Simulation summary

Q: What does r²SCAN+rVV10 give for AgCuZnSiTe₄ [I4̄]?
A: The ΔE_hull is 28 meV per atom, the atomisation energy per atom is 3.16 eV/atom, the density ρ is 5.80 g/cm^3 and the E_form (SOC) is -0.172 eV/atom.

Q: What does r2SCAN give for LiAg2GaF6 [P21/c]?
A: The ΔE_hull is 0.0 meV per atom, the atomisation energy per atom is 3.85 eV/atom and the density ρ is 5.81 g/cm^3.

Q: What does r²SCAN+rVV10 give for C6H6AgNO3S [P21/c]?
A: The ΔE_hull is 235 meV per atom, the atomisation energy per atom is 4.77 eV/atom and the density ρ is 2.53 g/cm^3.

Task: estimate the r²SCAN+rVV10 result for OsBrCl₆ [C2/c].
Answer: ΔE_hull 39 meV per atom, atomisation energy per atom 2.74 eV/atom, density ρ 3.56 g/cm^3 and E_form (SOC) -0.503 eV/atom